Calculated properties

r2SCAN+U run on CrSi2O5 (Imma) finished: unit-cell volume (32 atoms) = 448.3 Å³